## thallium yttrium telluride TlYTe$_{4}$ [I4/mcm], temperature: 300
Boltzmann equation in PET-MAD, on a structure that the potential relaxed and DFT didn't results
average κ$_{L}$ at 300 K (MLIP, BTE): 0.54 W/m-K
largest principal value of the lattice thermal conductivity tensor at 300 K (machine learning interatomic potential, phonon BTE): 0.70 W/m-K
phonon thermal conductivity κ$_{ph}$ in the direction where it is lowest, from the Boltzmann equation with an ML potential at 300 K: 0.23 W/m-K
anisotropy factor κ$_{lat}$(max)/κ$_{lat}$(min) at T = 300 K from the BTE with MLIP force constants: 2.98
Tr(κ$_{L}$)/3 of the isotope-pure crystal at 300 K from the phonon Boltzmann equation with an ML interatomic potential: 0.55 W/m-K
MLIP-BTE average phonon linewidth normalized by frequency at 300 K: 4.61 %

## Co$_{2}$CuO$_{8}$P$_{2}$ [P$\bar{1}$], temperature: 300
Boltzmann equation in PET-OMat, on a structure that the potential relaxed and DFT didn't results
remark: without scattering by spins
average κ$_{L}$ at 300 K (MLIP, BTE): 6.41 W/m-K
largest principal value of the lattice thermal conductivity tensor at 300 K (machine learning interatomic potential, phonon BTE): 8.07 W/m-K
phonon thermal conductivity κ$_{ph}$ in the direction where it is lowest, from the Boltzmann equation with an ML potential at 300 K: 4.48 W/m-K
anisotropy factor κ$_{lat}$(max)/κ$_{lat}$(min) at T = 300 K from the BTE with MLIP force constants: 1.80
Tr(κ$_{L}$)/3 of the isotope-pure crystal at 300 K from the phonon Boltzmann equation with an ML interatomic potential: 6.42 W/m-K
lattice contribution to the a-axis thermal conductivity at 300 K (MLFF + BTE): 7.88 W/m-K